DFT results

Sr2EuAl (P4mm)
functional: HSE06
lowest optical phonon frequency at Γ (imaginary shown as negative): 53.01 1/cm

orthorhombic CoPtNi (Imm2, No. 44)
functional: PET-OMat-S (machine-learned potential)
lowest optical phonon frequency at Γ (imaginary shown as negative): 135.7 1/cm